Computed values

When tetragonal PtSrGe3 in I4mm is calculated with r²SCAN+SOC (remark: The undoped crystal's own electrons and holes change the coefficient by 10 μV/K or more up to 10²¹ per cm³ at 300 K, up to 10²¹ at 600 K and up to 10²¹ at 900 K, and the second set's often at heavier doping and lower temperature too. Those values, of which some even have their sign reversed, hang on the overlap, and on giving electrons and holes the same relaxation time. HSE06 gives these bands no gap), the intrinsic Seebeck coefficient at 300 K with DOS scattering is -3 μV K⁻¹, the intrinsic Seebeck coefficient at 600 K with DOS scattering is -3 μV K⁻¹ and the intrinsic Seebeck coefficient at 900 K with DOS scattering is -6 μV K⁻¹. We ran rev-vdW-DF2 on monoclinic ZrHfS6 in Pm and found that its net magnetization is 0.00 Bohr magnetons per atom. We ran HSE06+SOC on electrons in Na2Sb2(C2O4)F6 in C2/c (remark: The electrons are so heavy that they may hop rather than move in bands, which the calculation assumes) and found that its highest power factor normalised by the relaxation time at 300 K is 5.3 ×10¹⁰ W/(m K² s), its highest power factor normalised by the relaxation time at 600 K is 6.0 ×10¹⁰ W/(m K² s) and its highest power factor normalised by the relaxation time at 900 K is 5.2 ×10¹⁰ W/(m K² s). When monoclinic BiBaAs in P2_1/m is calculated with r²SCAN+rVV10, the Drude plasma frequency is 3.19 eV, the r.m.s. Fermi speed is 5.94 ×10⁵ m/s, the product of resistivity and mean free path is 33.9 ×10⁻¹⁶ Ω m², the lowest free-carrier plasma energy is 0.83 eV, the ω_p,max is 4.53 eV and the best-axis ρλ is 19.3 ×10⁻¹⁶ Ω m². When monoclinic CuCaGe3 in P2/m is calculated with DFT (r2SCAN), the ε′(633 nm) is 3.1 and the imaginary part of the relative permittivity at 633 nm is 18. We ran DFT (r2SCAN) on hexagonal LiCl in P6_3mc and found that its hydrostatic piezoelectric charge coefficient is 0.8 pC/N, its lowest principal piezoelectric d coefficient (E ∥ polar axis) is -8.8 pC/N, its maximum shear-mode piezoelectric charge coefficient is 24.0 pC/N and its maximum thickness-shear mode (TSM) coupling k² is 12.6 %. We ran DFT-LDA on the (010) surface of Ge3SiC4 in Cm (6.5 Å film) and found that its electron work function is 4.90 eV. When the point defect Mg_Al in orthorhombic Al4BaS7 in Pmn2_1 (Wyck. 4b, frac. coords. 0.25 0.18 0.42) is calculated with r²SCAN with HSE06 band edges (remark: further charges may be stable), the transition level ε(0/−1) measured from the VBM is 0.78 eV and the transition level ε(0/−1) measured down from the CBM is 3.37 eV. We ran DFT (r2SCAN) on InAl3P4 in P-43m and found that its mean linear expansion coefficient α at 1000 K is 5.2 ×10⁻⁶ K⁻¹ and its mean linear expansion coefficient α at 1300 K is 5.3 ×10⁻⁶ K⁻¹. We ran DFT-LDA on tetragonal AgCu2Au in P4/mmm and found that its volume is 13.7 Å³ per atom. When the point defect Sn_Ga (site 3 of 7) in monoclinic Ga7P5Sb2 in Cm (1 out of 21) is calculated with MACE-MPA-0 (machine-learned potential), the ΔE_sub is 0.82 eV. We ran hybrid DFT (HSE06) on L12-ordered Pt3Ni (remark: doubtful) and found that its net magnetization is 0.66 Bohr magnetons per atom. When tetragonal AgEuSeF in P4/nmm (+3% uniaxial deformation along [110]) is calculated with PET-OMat-S (machine-learned potential), the total energy per atom referenced to zero strain is 3.308 meV/atom and the uniaxial stress σ (positive in tension) is 1.669 GPa. When tetragonal GaNb4Sb2 in I4/mcm is calculated with DFT (r2SCAN), the Nb-4d N(E_F) per eV per Nb atom is 0.47, the Ga-4s N(E_F) per eV per Ga atom is 0.004, the Ga-4p N(E_F) per eV per Ga atom is 0.037, the Sb-5s N(E_F) per eV per Sb atom is 0.009 and the Sb-5p N(E_F) per eV per Sb atom is 0.13. We ran r²SCAN+SOC on beta-ZrNI (remark: The undoped crystal's own electrons and holes change the coefficient by 10 μV/K or more up to 10¹⁸ per cm³ at 600 K and up to 10¹⁹ at 900 K, and the second set's often at heavier doping and lower temperature too. Those values hang on the gap, and on giving electrons and holes the same relaxation time. r2SCAN usually makes a gap too narrow. HSE06 gives these bands a gap of 1.07 eV) and found that its intrinsic Seebeck coefficient along the a axis at 300 K is 149 μV K⁻¹, its intrinsic Seebeck coefficient along the a axis at 600 K is 38 μV K⁻¹, its intrinsic Seebeck coefficient along the a axis at 900 K is 6 μV K⁻¹, its Seebeck tensor component S_cc at 300 K without doping is 959 μV K⁻¹, its Seebeck tensor component S_cc at 600 K without doping is 496 μV K⁻¹ and its Seebeck tensor component S_cc at 900 K without doping is 347 μV K⁻¹. We ran vdW-DF2 on GdC2 in I4/mmm and found that its volume is 15.8 Å³ per atom.